Crystal, Symmetry, System, Theory, Remark, Result
Rb4SeTe, R-3m, -, GGA-PBEsol, -, bulk modulus 14 GPa
Al2Se3, Cc, -, HLE16, -, mean electronic relative permittivity 4.735; long-wavelength refractive index (mean over directions) 2.176
BaCu2HfS4, I222, -, DD-RSH-CAM, -, computed smallest direct gap 3.169 eV
ZrTiRu, I4mm, -, GGA-PBEsol, -, resistivity at 300 K 28.2 μΩ cm
P63/mmc MnBi(10-10) on Immm K2PtS2(001), -, -, r2SCAN+rVV10, this method failed a lab check: work of separation, work of separation 0.40 J/m²
Ba2IrCu, Amm2, -, r2SCAN meta-GGA, -, states at the Fermi level 0.24 per eV per atom
CuWO4, P-1, at 300 K, r2SCAN meta-GGA, -, lattice thermal conductivity within one 100 nm grain (a) 3.4 W/(m K); lattice thermal conductivity within one 100 nm grain (b) 4.4 W/(m K); lattice thermal conductivity within one 100 nm grain (c) 3.7 W/(m K)
a-AlNO (atomic ratio Al:N:O = 42.9:14.3:42.9), -, C(Al) center, HSE06 hybrid DFT, this method missed its lab check in oxides; a learned potential made the glass; only 2 of 6 sites gave a value, standard deviation over sites of the vertical level above valence band (charge +1 to 0) 0.37 eV
Mg5In6Bi, Immm, -, r2SCAN meta-GGA, -, field gradient Vzz (Bi) 27.7 ×10²¹ V/m²; field gradient's asymmetry (Bi) 0.01; quadrupole coupling size (Bi) 283 MHz; highest NQR line (Bi) 47.1 MHz
SrLu2O4, Fd-3m, -, r2SCAN meta-GGA, -, mean Bader basin volume (Sr) 19.5 Å³; mean Bader basin volume (Lu) 12.2 Å³; mean Bader basin volume (O) 16.8 Å³
In2GaAl2Sb5, R3m, at 0.5 GPa, PET-OMat-S (machine-learned potential), -, volume 32.3 Å³ per atom
SiSO4, P1, -, r2SCAN+rVV10, -, density 2.74 g/cm³
Ag2Ga2TeSe3, C2, "V(Te) center, in the growth that favours it most", r2SCAN+rVV10 with HSE06 band edges, -, formation energy with Fermi level at valence band top (charge +2) 1.43 eV; formation energy with Fermi level at valence band top (charge +1) 2.34 eV; formation energy with Fermi level at valence band top (charge 0) 2.22 eV; formation energy with Fermi level at valence band top (charge -1) 2.85 eV; formation energy with Fermi level at valence band top (charge -2) 4.05 eV
Ag3InTiSe4, P-43m, -, r2SCAN+rVV10, -, mean electron mass 1.20 electron masses
SrY2O4, Cmcm, Mg(Y) center, HSE06 hybrid DFT, -, transition level above valence band (+1/0) 0.80 eV; transition level below conduction band (+1/0) 3.90 eV; transition level above valence band (0/-1) 0.91 eV; transition level below conduction band (0/-1) 3.79 eV
BaIn2Te2Se2, Cccm, -, r2SCAN+rVV10, -, electron mass (along a) 0.27 m_e; electron mass (along c) 0.35 m_e; electron mass (along b) 0.89 m_e
Sr4Ni3C5, C2/m, -, r2SCAN meta-GGA, -, "electrons per atom (filled shells, Ni 3d) 8.8; band centre from the Fermi level (filled shells, Ni 3d) -2.06 eV; electrons per atom (filled shells, C 2p) 3.5; band centre from the Fermi level (filled shells, C 2p) -4.74 eV"
MgZrRuRh, P4/nmm, -, r2SCAN meta-GGA, -, density 8.207 g/cm³; mean distance to the nearest neighbour 2.748 Å
Ba6P3Br2Cl, P-3m1, -, r2SCAN+rVV10, -, electron mass (in the ab plane) 0.48 m_e; electron mass (along c) 0.49 m_e
Ca2HfTiO6, P21/m, -, DD-r2SCANH with spin-orbit coupling, -, excess of the least direct gap over the band gap by DD-r2SCANH 0.00 eV
Bi2Te2BrCl, P3m1, -, r2SCAN+rVV10, -, hole mass (in the ab plane) 1.1 m_e; hole mass (along c) 0.65 m_e
Zr2MnCoIr2Al2, P-4m2, -, r2SCAN meta-GGA, -, volume 15.6 Å³ per atom
Mg3Ir2P2, Cmcm, -, r2SCAN meta-GGA, -, resistivity times mean free path along worst axis 66.7 ×10⁻¹⁶ Ω m²
Sr2ZnAs2, P-6m2, -, r2SCAN+rVV10, -, elastic constant (C11) 93.4 GPa; elastic constant (C12) 39.5 GPa; elastic constant (C13) 20.7 GPa; elastic constant (C33) 58.1 GPa; elastic constant (C44) 29.1 GPa